Computed values

formula	space group	theory	remark	result
NaBaBiCl$_6$	P312, No. 149	r²SCAN+rVV10	-	volume of the unit cell 280.3 Å³; number of atoms in the cell 9
VTaC$_2$	R-3m, No. 166	PBE	-	unit-cell volume (hexagonal axes) 122.6 Å³; number of formula units Z 3
chalcopyrite ZnSnP2	I-42d	r²SCAN+rVV10	-	unit cell volume (Z = 4) 357.8 Å³
Pa$_2$RuSi$_3$	P6/mmm, No. 191	r²SCAN	-	volume of the unit cell (12 atoms) 224.8 Å³
Li$_2$BaGeS$_4$	I-42m, No. 121	HSE06	-	volume of the conventional unit cell (Z = 2) 360.3 Å³
Sc$_2$FePt	P4/mmm, No. 123	r²SCAN	-	unit-cell volume 64.74 Å³; number of atoms in the cell 4
SrEr2Se4	P2/m	r²SCAN+rVV10	-	unit-cell volume (Z = 1) 204.2 Å³
NbMoAuAl$_5$	Pmm2, No. 25	BEEF-vdW	-	conventional cell volume 127.3 Å³; number of formula units Z 1
C18H6Br2Cl6N	P-1	r²SCAN+rVV10	-	conventional cell volume 976.8 Å³; number of atoms in the cell 66
beryllium titanate (BeTiO$_3$)	Cmcm, No. 63	HSE06	-	cell volume V (20 atoms) 189.6 Å³
Hf$_9$Se	P-6m2, No. 187	r²SCAN	-	unit cell volume (Z = 1) 219.9 Å³
Au$_4$In$_5$Sn$_3$	I-42m, No. 121	PBEsol	-	cell volume (Z = 2) 572.0 Å³
rubidium pentafluoroaluminate (Rb$_2$AlF$_5$)	P4/mmm, No. 123	r²SCAN	-	cell volume 144.2 Å³; number of formula units Z 1
YGa$_2$AlO$_6$	R3, No. 146	PBE	-	conventional cell volume (hexagonal axes) 317.8 Å³; number of atoms in the cell 30
Sr$_2$BN$_2$I	P6$_3$/mmc, No. 194	r²SCAN+rVV10	-	conventional cell volume (12 atoms) 276.6 Å³
Mn$_2$CdHgS$_3$Se	Pm, No. 6	MACE-MPA-0 (machine-learned potential)	not the ground state	volume of the unit cell 201.3 Å³; number of formula units Z 1
KNaLi$_2$Be$_4$Sb$_2$P$_2$	Cm, No. 8	r²SCAN	-	conventional cell volume 449.0 Å³; number of formula units Z 2; volume per atom 18.71 Å³
Au$_2$Ag$_3$	R-3m, No. 166	SevenNet-l3i5 (machine-learned potential)	-	unit cell volume (hexagonal axes) 270.4 Å³; number of formula units Z 3
Ta2W3	R-3m	r²SCAN	-	cell volume (hexagonal axes) 248.5 Å³; number of formula units Z 3
Zr$_6$CoAs$_2$	P-62m, No. 189	r²SCAN	-	cell volume V (9 atoms) 174.2 Å³
Cd(NH$_3$)$_2$S	C2/c, No. 15	r²SCAN+rVV10	-	unit cell volume (Z = 4) 402.4 Å³; volume per atom 10.06 Å³
NaLi$_2$AcP$_2$	P-3m1, No. 164	SCAN	-	unit cell volume (6 atoms) 120.5 Å³
CuAlO2	P3m1	MACE-MPA-0 (machine-learned potential)	-	volume of the unit cell 46.74 Å³; number of formula units Z 1
YUO$_4$	I4$_1$/amd, No. 141	SevenNet-0 (machine-learned potential)	-	unit cell volume (24 atoms) 308.4 Å³